With r2SCAN+rVV10, we obtain for amorphous Si62Ge24B14 oxide (remark: a learned potential made the glass) a density of 2.56 g/cm³. With DFT-r2SCAN, we obtain for NbF3 [Cmmm] a density of 3.76 g/cm³ and a cohesive energy of 5.31 eV/atom. In experiments on NbF3 (Pm-3m), the density is 4.02 g/cm³. Calculations on VMnCo4Ge2 [R-3m] with DFT-r2SCAN yield a density of 8.66 g/cm³, an energy above competing phases of 5 meV/atom, a cohesive energy of 4.59 eV/atom and a states at Fermi level of 0.42 per eV per atom. Calculations on monoclinic La3GaP4 [P2_1/m] with r2SCAN+rVV10 yield a density of 5.21 g/cm³, an energy above competing phases of 61 meV/atom and a cohesive energy of 5.17 eV/atom. Calculations on 56SnO2-23MgO-16ZnO-5WO3 glass (mol%) with r2SCAN+rVV10 (remark: a learned potential made the glass) yield a density of 5.89 g/cm³. Calculations on orthorhombic Sb2Se2S [Pnma] with r2SCAN+rVV10 yield a density of 5.47 g/cm³, an energy above competing phases of 5 meV/atom and a cohesive energy of 3.11 eV/atom. With r2SCAN+U, we obtain for CaV3O8 [P-1] a density of 3.54 g/cm³ and an energy above competing phases of 16 meV/atom. Calculations on YCr2Fe10 [Immm] with DFT-r2SCAN yield a density of 7.21 g/cm³. With DFT-r2SCAN, we obtain for Sc3Ga5 [Pnma] a density of 5.56 g/cm³, an energy above competing phases of -16 meV/atom, a cohesive energy of 3.94 eV/atom and a states at Fermi level of 0.46 per eV per atom. Calculations on triclinic Al3TaO7 [P-1] with DFT-r2SCAN yield a density of 5.88 g/cm³, an energy above competing phases of 63 meV/atom and a cohesive energy of 6.70 eV/atom. With a learned potential, we obtain for Si0.82Ta0.12Y0.06O1.353N0.451 glass a density of 3.329 g/cm³, a number density of 72.023 atoms/nm³ and a mean coordination of the cations of 4.228. With DFT-r2SCAN, we obtain for tetragonal LiGeBO4 [I-4] a density of 3.67 g/cm³, an energy above competing phases of -16 meV/atom and a cohesive energy of 5.55 eV/atom. Calculations on Ti2MoCo [P4/mmm] with DFT-PBEsol yield a density of 7.423 g/cm³, a mean distance to the nearest neighbour of 2.616 Å, a lattice constant a of 3.043 Å, a lattice constant c of 6.053 Å and a mean distance from Mo to its 8 nearest neighbours of 2.662 Å. Calculations on 85.1TiO2-11.5Nb2O5-3.4Bi2O3 glass (mol%) with r2SCAN+rVV10 (remark: a learned potential made the glass) yield a density of 4.40 g/cm³. With DFT-r2SCAN, we obtain for WAl2C2 [P-6m2] a density of 7.49 g/cm³, an energy above competing phases of 145 meV/atom, a cohesive energy of 6.13 eV/atom and a states at Fermi level of 0.04 per eV per atom. Calculations on amorphous Al69Y31 oxide with r2SCAN+rVV10 (remark: a learned potential made the glass) yield a density of 3.84 g/cm³.